{"compound": "Co3In2O8", "space_group": "C2/m, no. 12", "method": "r2SCAN+U", "unit cell volume (Z = 2) [Å³]": 271.7, "volume per atom [Å³]": 10.45}
{"compound": "BeBrCl", "space_group": "Pmm2, no. 25", "method": "r2SCAN+rVV10", "volume of the conventional unit cell (Z = 1) [Å³]": 64.83, "volume per atom [Å³]": 21.61}
{"compound": "gamma-Nb4N3", "method": "DFT-r2SCAN", "unit cell volume (Z = 2) [Å³]": 166.5}
{"compound": "CsNiCl3-type rubidium cobalt trichloride", "method": "DFT-HSE06", "cell volume V (10 atoms) [Å³]": 265.7}
{"compound": "Ni3InSnSe2", "space_group": "R-3m, no. 166", "method": "DFT-r2SCAN", "unit cell volume (hexagonal axes) [Å³]": 358.9, "number of formula units Z": 3, "volume per atom [Å³]": 17.09}
{"compound": "BaTiAs2O8", "space_group": "C2/m, no. 12", "method": "SevenNet-l3i5+D3(BJ) (machine-learned potential)", "unit-cell volume (Z = 2) [Å³]": 360.0, "volume per atom [Å³]": 15.00}
{"compound": "Ge2SnS2Te", "space_group": "P3m1, no. 156", "method": "DFT-PBEsol", "cell volume V (Z = 1) [Å³]": 138.0}
{"compound": "AlIn2Ga3N6", "space_group": "Cm", "method": "PET-OMAD-S (machine-learned potential)", "unit cell volume [Å³]": 300.7, "number of formula units Z": 2}
{"compound": "Ba4FePaO8", "space_group": "Cmmm, no. 65", "method": "DFT-r2SCAN", "conventional cell volume (28 atoms) [Å³]": 476.3, "volume per atom [Å³]": 17.01}
{"compound": "Sc23Al40AsO96", "space_group": "C222, no. 21", "method": "DFT-r2SCAN", "unit-cell volume (320 atoms) [Å³]": 3184}
{"compound": "IrPdGe", "space_group": "P4/nmm, no. 129", "method": "DFT (LDA)", "conventional cell volume (6 atoms) [Å³]": 90.17}
{"compound": "VO2(IO3)", "space_group": "Cc", "method": "r2SCAN+rVV10", "cell volume V [Å³]": 379.7, "number of formula units Z": 4}